Calculated properties

We ran r²SCAN+U on Zn2FeSbO6 in R3, rhombohedral (at 600 K) and found that its upper cut-off frequency enclosing 50% of the integrated spectral thermal conductivity κ(ω) for 100 nm grains is 73 cm⁻¹ and its upper cut-off frequency enclosing 90% of the integrated spectral thermal conductivity κ(ω) for 100 nm grains is 245 cm⁻¹.

We ran r²SCAN+U on cuprous chromite in P6_3/mmc, hexagonal (at 300 K) and found that its upper cut-off frequency enclosing 50% of the integrated spectral thermal conductivity κ(ω) for 100 nm grains is 168 cm⁻¹ and its upper cut-off frequency enclosing 90% of the integrated spectral thermal conductivity κ(ω) for 100 nm grains is 301 cm⁻¹.

When Ca2ZnAsP in Cmc2_1, orthorhombic (at 300 K) is calculated with r2SCAN meta-GGA, the upper cut-off frequency enclosing 50% of the integrated spectral thermal conductivity κ(ω) for 100 nm grains is 70 cm⁻¹ and the upper cut-off frequency enclosing 90% of the integrated spectral thermal conductivity κ(ω) for 100 nm grains is 178 cm⁻¹.

When CdZn2Se3 (cadmium zinc selenide) in Cc, monoclinic (at 300 K) is calculated with r²SCAN+rVV10, the upper cut-off frequency enclosing 50% of the integrated spectral thermal conductivity κ(ω) for 100 nm grains is 42 cm⁻¹ and the upper cut-off frequency enclosing 90% of the integrated spectral thermal conductivity κ(ω) for 100 nm grains is 111 cm⁻¹.

When Sr6BiAl(BO3)6 in R-3, rhombohedral (at 300 K) is calculated with r2SCAN meta-GGA, the upper cut-off frequency enclosing 50% of the integrated spectral thermal conductivity κ(ω) for 100 nm grains is 53 cm⁻¹ and the upper cut-off frequency enclosing 90% of the integrated spectral thermal conductivity κ(ω) for 100 nm grains is 187 cm⁻¹.

We ran r2SCAN meta-GGA on Mn2Co21B6 in Fm-3m (at 300 K) and found that its upper cut-off frequency enclosing 50% of the integrated spectral thermal conductivity κ(ω) for 100 nm grains is 75 cm⁻¹ and its upper cut-off frequency enclosing 90% of the integrated spectral thermal conductivity κ(ω) for 100 nm grains is 194 cm⁻¹.

When K2LaCl5 (potassium lanthanum chloride) in Pnma, orthorhombic (at 300 K) is calculated with r²SCAN+rVV10, the upper cut-off frequency enclosing 50% of the integrated spectral thermal conductivity κ(ω) for 100 nm grains is 35 cm⁻¹ and the upper cut-off frequency enclosing 90% of the integrated spectral thermal conductivity κ(ω) for 100 nm grains is 110 cm⁻¹.

When Sr3BiO3Cl3 in Pnma, orthorhombic (at 300 K) is calculated with r2SCAN meta-GGA, the upper cut-off frequency enclosing 50% of the integrated spectral thermal conductivity κ(ω) for 100 nm grains is 37 cm⁻¹ and the upper cut-off frequency enclosing 90% of the integrated spectral thermal conductivity κ(ω) for 100 nm grains is 164 cm⁻¹.

When yttrium borate in R-3c, rhombohedral (at 600 K) is calculated with r2SCAN meta-GGA, the upper cut-off frequency enclosing 50% of the integrated spectral thermal conductivity κ(ω) for 100 nm grains is 96 cm⁻¹ and the upper cut-off frequency enclosing 90% of the integrated spectral thermal conductivity κ(ω) for 100 nm grains is 245 cm⁻¹.

We ran r²SCAN+rVV10 on Hg3BeTe4 (mercury beryllium telluride) in P-43m, cubic (at 300 K) and found that its upper cut-off frequency enclosing 50% of the integrated spectral thermal conductivity κ(ω) for 100 nm grains is 26 cm⁻¹ and its upper cut-off frequency enclosing 90% of the integrated spectral thermal conductivity κ(ω) for 100 nm grains is 61 cm⁻¹.

When SmSnF7 (samarium tin fluoride) in P2_1/c, monoclinic (at 300 K) is calculated with r2SCAN meta-GGA, the upper cut-off frequency enclosing 50% of the integrated spectral thermal conductivity κ(ω) for 100 nm grains is 44 cm⁻¹ and the upper cut-off frequency enclosing 90% of the integrated spectral thermal conductivity κ(ω) for 100 nm grains is 157 cm⁻¹.

We ran r2SCAN meta-GGA on Be2SnSiAs4 in I-4, tetragonal (at 300 K) and found that its upper cut-off frequency enclosing 50% of the integrated spectral thermal conductivity κ(ω) for 100 nm grains is 83 cm⁻¹ and its upper cut-off frequency enclosing 90% of the integrated spectral thermal conductivity κ(ω) for 100 nm grains is 169 cm⁻¹.

When Cd4OF6 in P4_2/nmc, tetragonal (at 300 K) is calculated with r2SCAN meta-GGA, the upper cut-off frequency enclosing 50% of the integrated spectral thermal conductivity κ(ω) for 100 nm grains is 53 cm⁻¹ and the upper cut-off frequency enclosing 90% of the integrated spectral thermal conductivity κ(ω) for 100 nm grains is 154 cm⁻¹.

When β-molybdenum monoboride in Cmcm, orthorhombic (at 300 K) is calculated with r2SCAN meta-GGA, the upper cut-off frequency enclosing 50% of the integrated spectral thermal conductivity κ(ω) for 100 nm grains is 157 cm⁻¹ and the upper cut-off frequency enclosing 90% of the integrated spectral thermal conductivity κ(ω) for 100 nm grains is 208 cm⁻¹.

We ran r2SCAN meta-GGA on Yb(SeO3)Cl in Pnma, orthorhombic (at 300 K) and found that its upper cut-off frequency enclosing 50% of the integrated spectral thermal conductivity κ(ω) for 100 nm grains is 46 cm⁻¹ and its upper cut-off frequency enclosing 90% of the integrated spectral thermal conductivity κ(ω) for 100 nm grains is 165 cm⁻¹.

When cubic zinc peroxide (at 300 K) is calculated with r2SCAN meta-GGA, the upper cut-off frequency enclosing 50% of the integrated spectral thermal conductivity κ(ω) for 100 nm grains is 111 cm⁻¹ and the upper cut-off frequency enclosing 90% of the integrated spectral thermal conductivity κ(ω) for 100 nm grains is 262 cm⁻¹.

When Mg2Si2AsP3 in C2 (at 600 K) is calculated with r2SCAN meta-GGA, the upper cut-off frequency enclosing 50% of the integrated spectral thermal conductivity κ(ω) for 100 nm grains is 82 cm⁻¹ and the upper cut-off frequency enclosing 90% of the integrated spectral thermal conductivity κ(ω) for 100 nm grains is 206 cm⁻¹.

We ran r²SCAN+rVV10 on Cs2AgTaS4 (cesium silver tantalum sulfide) in Fddd, orthorhombic (at 300 K) and found that its upper cut-off frequency enclosing 50% of the integrated spectral thermal conductivity κ(ω) for 100 nm grains is 30 cm⁻¹ and its upper cut-off frequency enclosing 90% of the integrated spectral thermal conductivity κ(ω) for 100 nm grains is 115 cm⁻¹.

When half-Heusler NbIrSn (at 600 K) is calculated with r2SCAN meta-GGA, the upper cut-off frequency enclosing 50% of the integrated spectral thermal conductivity κ(ω) for 100 nm grains is 88 cm⁻¹ and the upper cut-off frequency enclosing 90% of the integrated spectral thermal conductivity κ(ω) for 100 nm grains is 182 cm⁻¹.

We ran r²SCAN+U on BaMnB2O5 in P2_1/c, monoclinic (at 600 K) and found that its upper cut-off frequency enclosing 50% of the integrated spectral thermal conductivity κ(ω) for 100 nm grains is 50 cm⁻¹ and its upper cut-off frequency enclosing 90% of the integrated spectral thermal conductivity κ(ω) for 100 nm grains is 155 cm⁻¹.

We ran r2SCAN meta-GGA on Y2IrO6 in P21/c (at 300 K) and found that its upper cut-off frequency enclosing 50% of the integrated spectral thermal conductivity κ(ω) for 100 nm grains is 60 cm⁻¹ and its upper cut-off frequency enclosing 90% of the integrated spectral thermal conductivity κ(ω) for 100 nm grains is 190 cm⁻¹.

When HgCd2Te3 (mercury cadmium telluride) in Cmc2_1, orthorhombic (at 300 K) is calculated with r²SCAN+rVV10, the upper cut-off frequency enclosing 50% of the integrated spectral thermal conductivity κ(ω) for 100 nm grains is 34 cm⁻¹ and the upper cut-off frequency enclosing 90% of the integrated spectral thermal conductivity κ(ω) for 100 nm grains is 80 cm⁻¹.

When NiP2O6 in C2/c (at 300 K) is calculated with r²SCAN+U, the upper cut-off frequency enclosing 50% of the integrated spectral thermal conductivity κ(ω) for 100 nm grains is 120 cm⁻¹ and the upper cut-off frequency enclosing 90% of the integrated spectral thermal conductivity κ(ω) for 100 nm grains is 338 cm⁻¹.

When strontium hexaaluminate in P6_3mc, hexagonal (at 600 K) is calculated with r2SCAN meta-GGA, the upper cut-off frequency enclosing 50% of the integrated spectral thermal conductivity κ(ω) for 100 nm grains is 156 cm⁻¹ and the upper cut-off frequency enclosing 90% of the integrated spectral thermal conductivity κ(ω) for 100 nm grains is 445 cm⁻¹.

When Sr6ZrO8 (strontium zirconium oxide) in Fm-3m, cubic (at 600 K) is calculated with r2SCAN meta-GGA, the upper cut-off frequency enclosing 50% of the integrated spectral thermal conductivity κ(ω) for 100 nm grains is 70 cm⁻¹ and the upper cut-off frequency enclosing 90% of the integrated spectral thermal conductivity κ(ω) for 100 nm grains is 212 cm⁻¹.

We ran r2SCAN meta-GGA on BaCuP (barium copper phosphide) in P-6m2, hexagonal (at 300 K) and found that its upper cut-off frequency enclosing 50% of the integrated spectral thermal conductivity κ(ω) for 100 nm grains is 67 cm⁻¹ and its upper cut-off frequency enclosing 90% of the integrated spectral thermal conductivity κ(ω) for 100 nm grains is 123 cm⁻¹.

When K8SnSb4 in Fd-3m (at 300 K) is calculated with r²SCAN+rVV10, the upper cut-off frequency enclosing 50% of the integrated spectral thermal conductivity κ(ω) for 100 nm grains is 27 cm⁻¹ and the upper cut-off frequency enclosing 90% of the integrated spectral thermal conductivity κ(ω) for 100 nm grains is 84 cm⁻¹.

We ran r2SCAN meta-GGA on Nd3NiGaS7 in P63 (at 300 K) and found that its upper cut-off frequency enclosing 50% of the integrated spectral thermal conductivity κ(ω) for 100 nm grains is 43 cm⁻¹ and its upper cut-off frequency enclosing 90% of the integrated spectral thermal conductivity κ(ω) for 100 nm grains is 109 cm⁻¹.

When intermetallic SrMg2Bi2 in P-3m1, trigonal (at 600 K) is calculated with r²SCAN+rVV10, the upper cut-off frequency enclosing 50% of the integrated spectral thermal conductivity κ(ω) for 100 nm grains is 48 cm⁻¹ and the upper cut-off frequency enclosing 90% of the integrated spectral thermal conductivity κ(ω) for 100 nm grains is 78 cm⁻¹.

We ran r²SCAN+U on LiNbO3-type FeScO3 (at 300 K) and found that its upper cut-off frequency enclosing 50% of the integrated spectral thermal conductivity κ(ω) for 100 nm grains is 122 cm⁻¹ and its upper cut-off frequency enclosing 90% of the integrated spectral thermal conductivity κ(ω) for 100 nm grains is 272 cm⁻¹.

We ran r²SCAN+rVV10 on Sb2Te2S in R-3m, rhombohedral (at 300 K) and found that its upper cut-off frequency enclosing 50% of the integrated spectral thermal conductivity κ(ω) for 100 nm grains is 44 cm⁻¹ and its upper cut-off frequency enclosing 90% of the integrated spectral thermal conductivity κ(ω) for 100 nm grains is 129 cm⁻¹.

When Ba2TaN3 (barium tantalum nitride) in C2/c, monoclinic (at 600 K) is calculated with r2SCAN meta-GGA, the upper cut-off frequency enclosing 50% of the integrated spectral thermal conductivity κ(ω) for 100 nm grains is 47 cm⁻¹ and the upper cut-off frequency enclosing 90% of the integrated spectral thermal conductivity κ(ω) for 100 nm grains is 713 cm⁻¹.